Calculated properties

Compound; Symmetry; Theory; Volume per atom [Å³ per atom]
monoclinic Cs2HgCd2Se4; C2/m, monoclinic; r2SCAN+rVV10; 31